Simulation summary

Ba5SrO6 (C2/m), (131) surface by DFT (r2SCAN) (remark: with the H2O and NH3 split) -> adsorption energy of H2O on a metal or metalloid ion less that of NH3 -0.99 eV